Calculated properties

K4PtH6 in R-3m by r2SCAN -> formation energy from the elements -0.35 eV per atom
BaBiI in P4/nmm by r2SCAN -> formation energy from the elements -1.48 eV per atom
YAlN2 in P3m1 by rSCAN (remark: doubtful: it includes the strain energy of another functional's geometry) -> formation energy from the elements -1.42 eV per atom
Pa2FeSb4 in P-4m2 by r2SCAN+rVV10 -> formation energy from the elements -0.52 eV per atom